First-principles data

* fergusonite TaHoO4 [C2/c], V_Ho: r2SCAN with HSE06 band edges zero phonon line (electron capture at charge -2) 4.35 eV, relaxation energy (electron capture at charge -2) 1.40 eV, mean phonon energy (electron capture at charge -2) 45 meV, lower bound on the Huang Rhys factor (electron capture at charge -2) 31.0, classical barrier to nonradiative capture (electron capture at charge -2) 1.56 eV, emission peak if radiative (electron capture at charge -2) 2.95 eV
* InScS3 [Cmc2_1], S_In: r2SCAN+rVV10 with HSE06 band edges zero phonon line (electron capture at charge 0) 1.54 eV, relaxation energy (electron capture at charge 0) 0.69 eV, mean phonon energy (electron capture at charge 0) 26 meV, lower bound on the Huang Rhys factor (electron capture at charge 0) 26.3, classical barrier to nonradiative capture (electron capture at charge 0) 0.27 eV, emission peak if radiative (electron capture at charge 0) 0.86 eV
* Nb2Mg3O8 [Cmce], Al_Mg, site 8e at 0.25 0.13 0.25: r2SCAN with HSE06 band edges (remark: further charges may be stable) zero phonon line (hole capture at charge 0) 5.05 eV, relaxation energy (hole capture at charge 0) 1.35 eV, mean phonon energy (hole capture at charge 0) 58 meV, lower bound on the Huang Rhys factor (hole capture at charge 0) 23.0, classical barrier to nonradiative capture (hole capture at charge 0) 2.54 eV, emission peak if radiative (hole capture at charge 0) 3.70 eV
* ZnTe [F-43m], Hf on Zn's site: r2SCAN+rVV10 with HSE06 band edges zero phonon line (electron capture at charge +2) 1.34 eV, relaxation energy (electron capture at charge +2) 0.15 eV, mean phonon energy (electron capture at charge +2) 19 meV, emission peak if radiative (electron capture at charge +2) 1.19 eV
* WCaBa2O6 [I4/m], La_Ba: r2SCAN with HSE06 band edges (remark: further charges may be stable) zero phonon line (hole capture at charge 0) 3.71 eV, relaxation energy (hole capture at charge 0) 0.90 eV, mean phonon energy (hole capture at charge 0) 76 meV, lower bound on the Huang Rhys factor (hole capture at charge 0) 11.9, classical barrier to nonradiative capture (hole capture at charge 0) 2.21 eV, emission peak if radiative (hole capture at charge 0) 2.82 eV
* ZrHfO4 [Cmmm], In_Zr: HSE06 hybrid DFT (remark: further charges may be stable) zero phonon line (electron capture at charge 0) 4.94 eV, relaxation energy (electron capture at charge 0) 1.50 eV, mean phonon energy (electron capture at charge 0) 48 meV, lower bound on the Huang Rhys factor (electron capture at charge 0) 31.3, classical barrier to nonradiative capture (electron capture at charge 0) 1.98 eV, emission peak if radiative (electron capture at charge 0) 3.44 eV
* Ga7ScN8 [Cm], N_Ga, site 4b at 0.34 0.25 0.17: r2SCAN with HSE06 band edges (remark: further charges may be stable) zero phonon line (electron capture at charge +1) 1.71 eV, relaxation energy (electron capture at charge +1) 1.28 eV, mean phonon energy (electron capture at charge +1) 38 meV, lower bound on the Huang Rhys factor (electron capture at charge +1) 34.0, classical barrier to nonradiative capture (electron capture at charge +1) 0.04 eV
* InBiS3 [P2_1/m], V_Bi: r2SCAN+rVV10 with HSE06 band edges zero phonon line (electron capture at charge +2) 1.75 eV, relaxation energy (electron capture at charge +2) 0.56 eV, mean phonon energy (electron capture at charge +2) 29 meV, lower bound on the Huang Rhys factor (electron capture at charge +2) 19.2, classical barrier to nonradiative capture (electron capture at charge +2) 0.62 eV, emission peak if radiative (electron capture at charge +2) 1.19 eV